{"compound": "Pb5CdS5Te", "space_group": "P1", "method": "RPBE", "computed widest gap near the Fermi level [eV]": 1.007, "computed gap between filled and empty levels [eV]": 1.007}
{"compound": "rhombohedral ordered AlTe0.5Se0.5", "space_group": "#160", "method": "PBE+D3(BJ)", "remark": "doubtful", "static dielectric constant": 9}
{"compound": "triclinic Na4Al3Si3O12(O2)", "space_group": "#1", "method": "r²SCAN", "remark": "the magnetic order is undecided", "largest atomic moment [μB]": 0.36, "magnetisation [T]": 0.04}
{"compound": "rhombohedral CaCAs2", "space_group": "#166", "method": "r²SCAN", "hole mass (harmonic mean over directions) [m_e]": 0.237}
{"compound": "AlVO4", "space_group": "P3121", "method": "r²SCAN", "remark": "without LO-TO splitting", "highest zone-center phonon frequency [cm⁻¹]": 1041}
{"compound": "tetragonal ThMnGa3", "space_group": "#131", "method": "r²SCAN", "net magnetic moment [μB per atom]": 0.7}
{"compound": "vacancy-ordered double perovskite rubidium hexabromoplatinate", "method": "r²SCAN+rVV10", "volume [Å³ per atom]": 31}
{"compound": "SrMg5Sn3", "space_group": "Cmcm", "method": "r²SCAN", "net magnetic moment [μB per atom]": 0.0}